Computed values

With r²SCAN, we obtain for Y2Cu9Al8 (R-3m) a density of 5.73 g/cc, a cohesive energy of 4.17 eV/atom and a density of states at the Fermi level of 0.38 per eV per atom.
With r²SCAN+rVV10, we obtain for CsBa2LuS4 (Cmmm) a ΔH_f of -2.2 eV/atom.
With HSE06, we obtain for a (11-20)-oriented wurtzite GaAs surface (6.0-Å-thick slab) a VBM depth below vacuum of 5.7 eV. Experiment gives GaAs (F-43m) a surface ionisation energy of 5.5 eV (photoemission threshold).
With PET-OMat-S (machine-learned potential), we obtain for wurtzite InN (P63mc) (-2.4% biaxial strain in the (0001) plane, other dimensions held) a strain energy E_s of 17.77 meV atom⁻¹ and an average in-plane stress (tensile positive) of -7.739 GPa.
Calculations on rock-salt GdS with PBE yield a largest atomic magnetic moment of 6.84 Bohr magnetons, a saturation magnetisation μ_0M_s of 0.00 T, an abs((N_↑ − N_↓)/(N_↑ + N_↓)) at E_F of 0.0 % and a lowest energy among non-FM spin configurations, referenced to FM of -35 meV per magnetic atom.
With HSEsol, we obtain for LaSbSe (P4/nmm) an atomic volume of 27 Å^3/atom.
With r²SCAN, we obtain for Hf5CoIn3 (P6_3/mcm) a total magnetic moment per atom of 0.1 Bohr magnetons per atom.
With r²SCAN, we obtain for PdPtAgHg (I4/mmm) a density of 15.13 g/cc, a cohesive energy of 3.38 eV/atom and a density of states at the Fermi level of 0.338 per eV per atom.